DFT results

Q: What does r²SCAN+U give for NaCo2TeO6 (space group R3)?
A: The formation energy from the elements is -1.38 eV atom⁻¹.

Task: estimate the r²SCAN+rVV10 result for FrSeO2Cl (space group P21/m, No. 11).
Answer: average Bader charge of Fr 0.92 e, average Bader charge of Se 1.85 e, average Bader charge of Cl -0.59 e and average Bader charge of O -1.09 e

Q: What does PET-OMAD, harmonic, on a structure that the potential relaxed and DFT didn't give for rock-salt BaSe (space group Fm-3m)?
A: The frequency of the q = 0 transverse optical mode is 106 1/cm.
Measurements on it find a zone-centre TO phonon of 100 cm⁻¹.

Q: What does r2SCAN meta-GGA give for Ni5O6 (space group C2/m, No. 12)?
A: The elastic shear modulus is 85.6 GPa and the tensile modulus is 220 GPa.

Task: estimate the DFT-LDA result for W3SnS6Se2 (space group P3m1, No. 156).
Answer: theoretical energy band gap 0.00 eV

Q: What does PBE0 give for a vacancy–Na defect pair (VCa–NaCa) in alpha-calcium fluoride (remark: the host may rearrange around Na_Ca–v_Ca(-1); the host may rearrange around v_Ca(0))?
A: The binding energy (Na_Ca′ + V_Ca× ⇌ (Na_Ca–V_Ca)′, positive means attraction) is 0.76 eV.

Q: What does r2SCAN meta-GGA give for Ti2Cr4Si3C3 (space group C2/c, No. 15)?
A: The V_zz at the Ti nucleus is -1.32 ×10²¹ V/m², the titanium electric field gradient (EFG) asymmetry parameter is 0.51, the abs(C_Q) for Ti is 7.91 MHz and the highest ν_NQR(Ti) is 1.65 MHz.

Q: What does r²SCAN+rVV10 give for BaSrGeS4 (space group P21/m, No. 11)?
A: The K/G is 2.14, the longitudinal elastic wave velocity (v_l) is 4.01 km/s, the transverse speed of sound is 2.15 km/s, the average sound speed v_avg is 2.40 km/s, the characteristic Debye temperature Θ is 241 K and the κ_ph,min is 0.52 W m-1 K-1.

Q: What does r2SCAN meta-GGA give for Mg2NiRh5B2 (space group P4/mbm)?
A: The Ni 3d projected DOS at the Fermi level (states/eV per Ni atom) is 0.88, the Rh 4d projected DOS at the Fermi level (states/eV per Rh atom) is 0.42 and the B 2p projected DOS at the Fermi level (states/eV per B atom) is 0.12.

Q: What does DFT (PBEsol) give for CdHg3Se3Te (space group R3m, No. 160)?
A: The lowest q = 0 optical phonon frequency ν_opt (minus sign if imaginary) is 12.87 1/cm and the κ_L perpendicular to c at 300 K is 0.665 W m-1 K-1.

Task: estimate the r2SCAN meta-GGA result for the (20-1) surface plane of KV3O7 (space group C2/m, No. 12).
Answer: surface formation energy 0.65 J/m²

Task: estimate the r2SCAN meta-GGA result for Sc3AsOS (space group P21/m, No. 11).
Answer: colour parameter L* 57, CIE a* 1, CIELAB b* (+ yellow, − blue) 0.00 and C* 1